First-principles data

r2SCAN with the coupling to phonons run on trigonal CaCu2NaP2 in No. 164 finished: Sommerfeld coefficient γ in r2SCAN = 3.25 mJ/(mol K²)